Simulation summary

r²SCAN+rVV10 predicts that the Pt(001)/CaO(001) interface has a spacing of 2.44 Å. r²SCAN+rVV10 gives cubic LaH₂(111) deposited on hexagonal BN(0001) (remark: this method failed a lab check: work of separation) a work of separation of 0.34 J/m². PBEsol gives tungsten substituting for hafnium (13-fold site) in Hf₅Te₄ [I4/m] (site fraction 1/15) a substitution energy of 1.97 eV. HSE06 + spin-orbit coupling gives hole transport in ScNbPt₂Sn₂ [Pmn2₁] a Seebeck coefficient at 900 K (doping 1e+18 per cm³) of 276 μV/K, a Seebeck coefficient at 900 K (doping 1e+19 per cm³) of 444 μV/K, a Seebeck coefficient at 900 K (doping 1e+20 per cm³) of 259 μV/K and a Seebeck coefficient at 900 K (doping 1e+21 per cm³) of 96 μV/K. r2SCAN predicts that KNa₄GaO₄ [Pbca] has an electrons per atom (filled shells, K 3p) of 6.0, a band centre from the valence band top (filled shells, K 3p) of -12.43 eV, an electrons per atom (filled shells, Ga 4s) of 0.7, a band centre from the valence band top (filled shells, Ga 4s) of -7.29 eV, an electrons per atom (filled shells, Ga 4p) of 0.9 and a band centre from the valence band top (filled shells, Ga 4p) of -2.00 eV. PBEsol+DMFT at 600 K with a fixed double counting, paramagnetic predicts that pyrochlore gadolinium ruthenate (double counting: fixed, bands: pbesol, kelvin: 600) has a paramagnet's gap by DMFT of 0.0 eV, a paramagnet's largest lasting local moment along one axis by DMFT of 1.51 μB and a largest instantaneous local moment along one axis by DMFT of 2.004 μB. r²SCAN+rVV10 predicts that BaSn₂IF₅ [Pmma] has a formation energy of -2.78 eV per atom. r2SCAN gives Y₂IrAuC [P4/mmm] an absorption of a small sphere in water (400 to 700 nm) of 18 μm²/μm³ and an absorption of a small sphere in water (700 to 1350 nm) of 7.6 μm²/μm³. r2SCAN gives Y₃Ru₄Al₁₂ [P6₃/mmc] a volume of 16.7 Å³ per atom. r²SCAN+rVV10 predicts that La6Ge3SeS2 [C2/m] has a states at the Fermi level per eV per atom of its element (La 5d) of 0.15, a states at the Fermi level per eV per atom of its element (La 4f) of 0.037, a states at the Fermi level per eV per atom of its element (Ge 4s) of 0.00, a states at the Fermi level per eV per atom of its element (Ge 4p) of 0.31, a states at the Fermi level per eV per atom of its element (Se 4p) of 0.046 and a states at the Fermi level per eV per atom of its element (S 3p) of 0.042. PBEsol predicts that YbPt₅ [Cm] (biaxially strained by +2% in the (001) plane, cell otherwise fixed) (remark: doubtful) has an energy relative to the unstrained cell of 18.28 meV/atom. r2SCAN predicts that NiRh₂Pt [P4/mmm] has a states at the Fermi level of 1.03 per eV per atom.